{"compound": "SnP2Se6", "space_group": "No. 146", "method": "rev-vdW-DF2", "unit-cell volume (hexagonal axes, Z = 3) [Å³]": 696.6, "volume per atom [Å³]": 25.80}
{"compound": "Al5CoPd3Pt", "space_group": "Pmm2", "method": "MACE-MPA-0 (machine-learned potential)", "cell volume V (10 atoms) [Å³]": 138.3}
{"compound": "FePS3", "space_group": "C2/m", "method": "HSEsol", "unit-cell volume [Å³]": 400.4, "number of formula units Z": 4, "volume per atom [Å³]": 20.02}
{"compound": "Sr2GeO4 (strontium orthogermanate)", "space_group": "No. 70", "method": "rigid-ion Morse (force field)", "cell volume V (Z = 8) [Å³]": 931.9, "volume per atom [Å³]": 16.64}
{"compound": "HfTiO4", "space_group": "P2/c", "method": "r²SCAN", "conventional cell volume [Å³]": 125.6, "number of atoms in the cell": 12}
{"compound": "MgZrFeGe2", "space_group": "No. 12", "method": "HSE06", "conventional cell volume (Z = 4) [Å³]": 329.5}
{"compound": "Ti2SnO6", "space_group": "No. 141", "method": "r2SCAN+rVV10", "cell volume [Å³]": 436.3, "number of atoms in the cell": 36}
{"compound": "W2Re", "space_group": "No. 65", "method": "r²SCAN", "conventional cell volume [Å³]": 186.2, "number of formula units Z": 4}
{"compound": "Zr3PtPd2Zn3", "space_group": "No. 189", "method": "PBEsol", "volume of the conventional unit cell (9 atoms) [Å³]": 152.5}
{"compound": "C12H11Cl3CoN6", "space_group": "No. 2", "method": "rVV10", "cell volume V (66 atoms) [Å³]": 770.0}
{"compound": "LiPtH2", "space_group": "P4/mmm", "method": "PBEsol", "volume of the conventional unit cell [Å³]": 34.72, "number of formula units Z": 1}
{"compound": "Cs3RbTl2I6", "space_group": "No. 12", "method": "r2SCAN+rVV10", "cell volume V [Å³]": 1198, "number of formula units Z": 2, "volume per atom [Å³]": 49.90}
{"compound": "MnPdCuGe2", "space_group": "No. 119", "method": "SevenNet-l3i5 (machine-learned potential)", "volume of the conventional unit cell (Z = 2) [Å³]": 162.1}
{"compound": "HfMo2N3", "space_group": "No. 194", "method": "PBE", "volume of the unit cell (12 atoms) [Å³]": 127.9, "volume per atom [Å³]": 10.66}
{"compound": "TaMoN2", "space_group": "No. 164", "method": "PET-OMat-S (machine-learned potential)", "cell volume V (Z = 1) [Å³]": 41.85}
{"compound": "Ti3AsO2", "space_group": "P-3m1", "method": "r2SCAN+rVV10", "conventional cell volume [Å³]": 71.47, "number of atoms in the cell": 6}
{"compound": "Ta3Bi5", "space_group": "No. 66", "method": "r2SCAN+rVV10", "unit cell volume (128 atoms) [Å³]": 3660}
{"compound": "cubic zinc telluride", "method": "PET-MAD-S 1.6 (machine-learned potential)", "unit cell volume [Å³]": 228.3, "number of formula units Z": 4}
{"compound": "SeO3", "space_group": "Cmcm", "method": "r2SCAN+D3(BJ)", "conventional cell volume [Å³]": 301.9, "number of atoms in the cell": 16, "volume per atom [Å³]": 18.87}
{"compound": "La3Mg4Sn4", "space_group": "No. 71", "method": "r²SCAN", "unit-cell volume [Å³]": 610.1, "number of formula units Z": 2, "volume per atom [Å³]": 27.73}
{"compound": "HfTiNi2", "space_group": "P21/m", "method": "MACE-MPA-0 (machine-learned potential)", "unit-cell volume [Å³]": 120.5, "number of atoms in the cell": 8}
{"compound": "HfSi2GeO8", "space_group": "No. 65", "method": "r²SCAN", "cell volume V (Z = 2) [Å³]": 223.7, "volume per atom [Å³]": 9.320}
{"compound": "Ag2HgSiSe3S", "space_group": "No. 8", "method": "r2SCAN+rVV10", "unit cell volume [Å³]": 387.8, "number of formula units Z": 2, "volume per atom [Å³]": 24.24}
{"compound": "KPdHCl6", "space_group": "P-1", "method": "r2SCAN+rVV10", "cell volume V [Å³]": 203.2, "number of atoms in the cell": 9}
{"compound": "La5Y3Sb8", "space_group": "No. 166", "method": "PET-OMAD-S (machine-learned potential)", "cell volume (hexagonal axes) [Å³]": 1536, "number of atoms in the cell": 48}
{"compound": "MoRe3B4", "space_group": "P-3m1", "method": "r²SCAN", "unit cell volume (16 atoms) [Å³]": 169.9, "volume per atom [Å³]": 10.62}
{"compound": "C11H15ClN4", "space_group": "P21", "method": "r2SCAN+rVV10", "unit-cell volume [Å³]": 589.0, "number of formula units Z": 2}
{"compound": "SrGa2Te2Se2", "space_group": "No. 66", "method": "HSE06", "unit-cell volume [Å³]": 861.3, "number of atoms in the cell": 28}
{"compound": "Mn19Fe4C6", "space_group": "No. 44", "method": "PBE", "cell volume (58 atoms) [Å³]": 562.6}
{"compound": "MgPt2Ga", "space_group": "No. 225", "method": "LDA", "unit cell volume (16 atoms) [Å³]": 232.3}
{"compound": "Hf2TiSe4Te2", "space_group": "No. 8", "method": "rev-vdW-DF2", "volume of the unit cell (18 atoms) [Å³]": 461.9}
{"compound": "Co8AsP3", "space_group": "No. 6", "method": "PBEsol", "unit cell volume (12 atoms) [Å³]": 126.4}